Calculated properties

crystal  space group  system  method  remark  result
β-GaAlO3  -  Al-site vacancy  HSE06 hybrid DFT  further charges may be stable  zero phonon line (electron capture at charge -2) 3.03 eV; relaxation energy (electron capture at charge -2) 1.37 eV; mean phonon energy (electron capture at charge -2) 66 meV; lower bound on the Huang Rhys factor (electron capture at charge -2) 20.8; classical barrier to nonradiative capture (electron capture at charge -2) 0.50 eV; emission peak if radiative (electron capture at charge -2) 1.66 eV
titanite-type CaAlTaO5  -  Si substituting for Al  r2SCAN with HSE06 band edges  further charges may be stable  zero phonon line (hole capture at charge 0) 4.82 eV; relaxation energy (hole capture at charge 0) 0.92 eV; mean phonon energy (hole capture at charge 0) 91 meV; lower bound on the Huang Rhys factor (hole capture at charge 0) 10.1; classical barrier to nonradiative capture (hole capture at charge 0) 4.14 eV; emission peak if radiative (hole capture at charge 0) 3.90 eV
rhombohedral Mg1 N2 Zr1  R-3m, #166  interstitial N  r2SCAN with HSE06 band edges  further charges may be stable  zero phonon line (hole capture at charge -1) 1.23 eV; relaxation energy (hole capture at charge -1) 0.73 eV
cubic Ba1 F7 Ta1  Pa-3, #205  interstitial F  r2SCAN with HSE06 band edges  -  zero phonon line (electron capture at charge 0) 5.53 eV; relaxation energy (electron capture at charge 0) 2.44 eV; mean phonon energy (electron capture at charge 0) 48 meV; classical barrier to nonradiative capture (electron capture at charge 0) 0.98 eV; emission peak if radiative (electron capture at charge 0) 3.09 eV; emission width at 300 K (electron capture at charge 0) 0.94 eV
cubic Ag7 P1 S6  P213, #198  interstitial S  r2SCAN with HSE06 band edges  further charges may be stable  zero phonon line (electron capture at charge +1) 1.14 eV; relaxation energy (electron capture at charge +1) 0.43 eV; mean phonon energy (electron capture at charge +1) 15 meV; classical barrier to nonradiative capture (electron capture at charge +1) 0.29 eV; emission peak if radiative (electron capture at charge +1) 0.70 eV; emission width at 300 K (electron capture at charge +1) 0.36 eV
monoclinic N1 O1 S2 Y3  C2/m, #12  C substituting for O  r2SCAN with HSE06 band edges  further charges may be stable  zero phonon line (hole capture at charge -1) 1.86 eV; relaxation energy (hole capture at charge -1) 0.54 eV; mean phonon energy (hole capture at charge -1) 44 meV; lower bound on the Huang Rhys factor (hole capture at charge -1) 12.2; classical barrier to nonradiative capture (hole capture at charge -1) 0.81 eV; emission peak if radiative (hole capture at charge -1) 1.32 eV
TiAs2O7  C2/c  As on Ti's site  r2SCAN with HSE06 band edges  further charges may be stable  zero phonon line (hole capture at charge -1) 3.18 eV; relaxation energy (hole capture at charge -1) 0.94 eV; mean phonon energy (hole capture at charge -1) 79 meV; lower bound on the Huang Rhys factor (hole capture at charge -1) 12.0; classical barrier to nonradiative capture (hole capture at charge -1) 1.33 eV; emission peak if radiative (hole capture at charge -1) 2.24 eV
monoclinic Mg5 O6 Zn1  C2/m, #12  interstitial O  r2SCAN with HSE06 band edges  further charges may be stable  zero phonon line (hole capture at charge -2) 4.35 eV; relaxation energy (hole capture at charge -2) 2.03 eV; mean phonon energy (hole capture at charge -2) 47 meV; lower bound on the Huang Rhys factor (hole capture at charge -2) 42.9; classical barrier to nonradiative capture (hole capture at charge -2) 0.66 eV; emission peak if radiative (hole capture at charge -2) 2.32 eV